First-principles data

We ran r2SCAN+rVV10 on monoclinic InYGeS4 [P21, monoclinic] and found that its nearest neighbours (Ge–S) is 2.20 Å, its nearest neighbours (Y–S) is 2.78 Å and its nearest neighbours (In–S) is 3.00 Å.
When tetragonal Zn2AgPt9 [P4/mmm, tetragonal] is calculated with r2SCAN, the nearest neighbours (Pt–Zn) is 2.73 Å, the nearest neighbours (Pt–Pt) is 2.74 Å and the nearest neighbours (Pt–Ag) is 2.78 Å.